Computed values

DFT (r2SCAN) predicts that Hf2Nb2Ge3 in C2/m has an average distance from the Ge site to its 6 nearest neighbors of 2.696 angstrom.